{"formula": "scandium titanium carbide ScTiC2", "sg": "P63/mmc", "case": "non-spin-polarized", "xc": "r²SCAN", "theoretical density [g cm⁻³]": 4.27, "energy of cohesion [eV/atom]": 6.72, "density of states at the Fermi energy [per eV per atom]": 0.32}
{"formula": "Ti2VCN2", "sg": "P3m1", "xc": "PBEsol", "theoretical density [g cm⁻³]": 5.649, "mean distance to the closest neighbouring atom [Å]": 2.076, "lattice constant a [Å]": 2.961, "cell length c [Å]": 7.230, "average V-site bond length (6 nearest neighbors) [Å]": 2.073}
{"formula": "calcium manganese oxide Ca2Mn3O8", "sg": "C2/m", "xc": "r2SCAN+U", "theoretical density [g cm⁻³]": 4.13, "decomposition energy ΔEd (compound minus competing phases) [meV per atom]": -53}
{"formula": "Tl3GaF6", "sg": "R-3", "xc": "r2SCAN+rVV10", "theoretical density [g cm⁻³]": 7.64, "energy of cohesion [eV/atom]": 3.92}
{"formula": "Cu-Al compound CuAl", "sg": "R-3m", "xc": "PBEsol", "theoretical density [g cm⁻³]": 5.557, "mean distance to the closest neighbouring atom [Å]": 2.528, "lattice constant a [Å]": 2.756, "cell length c [Å]": 24.66, "average Cu-site bond length (12 nearest neighbors) [Å]": 2.642, "expt.": "CuAl (body-centered orthorhombic): density 5.13 g/cm³"}
{"formula": "bismuth indium selenide BiInSe3", "sg": "Cmc21", "xc": "r2SCAN+rVV10", "theoretical density [g cm⁻³]": 6.19, "decomposition energy ΔEd (compound minus competing phases) [meV per atom]": 17, "energy of cohesion [eV/atom]": 3.20}
{"formula": "BaMg2Ag2", "sg": "I4/mmm", "xc": "r²SCAN", "theoretical density [g cm⁻³]": 5.01, "decomposition energy ΔEd (compound minus competing phases) [meV per atom]": 14, "energy of cohesion [eV/atom]": 2.45, "density of states at the Fermi energy [per eV per atom]": 0.50}
{"formula": "CsCdSb", "sg": "I41md", "xc": "r2SCAN+rVV10", "theoretical density [g cm⁻³]": 5.40, "decomposition energy ΔEd (compound minus competing phases) [meV per atom]": 131, "energy of cohesion [eV/atom]": 2.04, "density of states at the Fermi energy [per eV per atom]": 0.06}
{"formula": "KCl3", "sg": "P4/mmm", "xc": "r2SCAN+rVV10", "theoretical density [g cm⁻³]": 1.96, "energy of cohesion [eV/atom]": 2.42}
{"formula": "ReCoOsIr7", "sg": "P4/nmm", "xc": "r²SCAN", "theoretical density [g cm⁻³]": 21.17, "decomposition energy ΔEd (compound minus competing phases) [meV per atom]": 11, "energy of cohesion [eV/atom]": 7.07, "density of states at the Fermi energy [per eV per atom]": 0.79}
{"formula": "RbAg2VS4", "sg": "I-42m", "xc": "PBE", "theoretical density [g cm⁻³]": 4.01, "decomposition energy ΔEd (compound minus competing phases) [meV per atom]": 51, "energy of cohesion [eV/atom]": 3.58}
{"formula": "Cu2TeSe", "sg": "P21", "xc": "r2SCAN+rVV10", "theoretical density [g cm⁻³]": 6.61, "decomposition energy ΔEd (compound minus competing phases) [meV per atom]": 83, "energy of cohesion [eV/atom]": 3.42, "density of states at the Fermi energy [per eV per atom]": 0.08}
{"formula": "Na-Ca-Al compound NaCaAl4", "sg": "R-3m", "xc": "r²SCAN", "theoretical density [g cm⁻³]": 2.27, "energy of cohesion [eV/atom]": 3.09, "density of states at the Fermi energy [per eV per atom]": 0.51}
{"formula": "AcAu2", "sg": "P6/mmm", "xc": "PBE", "theoretical density [g cm⁻³]": 12.86, "decomposition energy ΔEd (compound minus competing phases) [meV per atom]": -91, "energy of cohesion [eV/atom]": 4.11, "density of states at the Fermi energy [per eV per atom]": 0.58}
{"formula": "technetium beryllium boride Tc2Be3B", "sg": "P63/mmc", "xc": "r²SCAN", "theoretical density [g cm⁻³]": 7.03, "decomposition energy ΔEd (compound minus competing phases) [meV per atom]": 129, "energy of cohesion [eV/atom]": 5.35, "density of states at the Fermi energy [per eV per atom]": 0.35}
{"formula": "strontium thorium zinc silicide SrThZn4Si4", "sg": "P4/mmm", "xc": "r2SCAN+rVV10", "theoretical density [g cm⁻³]": 6.27, "decomposition energy ΔEd (compound minus competing phases) [meV per atom]": 55, "energy of cohesion [eV/atom]": 3.78, "density of states at the Fermi energy [per eV per atom]": 0.35}
{"formula": "sodium lithium chloride Na3LiCl4", "sg": "Pm-3m", "xc": "r²SCAN", "theoretical density [g cm⁻³]": 2.16, "decomposition energy ΔEd (compound minus competing phases) [meV per atom]": 23, "energy of cohesion [eV/atom]": 3.32}
{"formula": "fresnoite (Ba2TiSi2O8)", "xc": "r²SCAN", "theoretical density [g cm⁻³]": 4.41, "decomposition energy ΔEd (compound minus competing phases) [meV per atom]": -19, "energy of cohesion [eV/atom]": 6.43, "expt.": "density 4.45 g/cm³ (fresnoite, single crystal, calculated from X-ray cell, X-ray density)"}
{"formula": "Hf-Au compound HfAu", "sg": "P4/nmm", "xc": "r²SCAN", "theoretical density [g cm⁻³]": 16.17, "decomposition energy ΔEd (compound minus competing phases) [meV per atom]": -24, "energy of cohesion [eV/atom]": 5.48, "density of states at the Fermi energy [per eV per atom]": 0.47}
{"formula": "yttrium cobalt germanide Y2CoGe4", "sg": "Amm2", "xc": "r²SCAN", "theoretical density [g cm⁻³]": 6.53, "energy of cohesion [eV/atom]": 4.72, "density of states at the Fermi energy [per eV per atom]": 0.44}
{"formula": "cesium lithium aluminum fluoride CsLiAlF5", "sg": "P-6m2", "xc": "r²SCAN", "theoretical density [g cm⁻³]": 3.19, "decomposition energy ΔEd (compound minus competing phases) [meV per atom]": 107, "energy of cohesion [eV/atom]": 4.72}
{"formula": "manganese vanadium telluride MnVTe2", "sg": "P-3m1", "xc": "r2SCAN+rVV10", "theoretical density [g cm⁻³]": 6.43, "decomposition energy ΔEd (compound minus competing phases) [meV per atom]": 6, "energy of cohesion [eV/atom]": 3.94}
{"formula": "calcium cobalt boride CaCo2B2", "sg": "I4/mmm", "xc": "r²SCAN", "theoretical density [g cm⁻³]": 4.82, "energy of cohesion [eV/atom]": 5.13, "density of states at the Fermi energy [per eV per atom]": 0.16}
{"formula": "BeAs2O6", "sg": "C2", "xc": "r²SCAN", "theoretical density [g cm⁻³]": 3.88, "decomposition energy ΔEd (compound minus competing phases) [meV per atom]": -4, "energy of cohesion [eV/atom]": 4.59}